crystal; symmetry; functional; result
TlTaSBr4; C2; vdW-DF-cx; net magnetisation 0.00 μB per formula unit
Hf2Ta2O9; Amm2; r2SCAN; total magnetic moment per formula unit 0.00 μB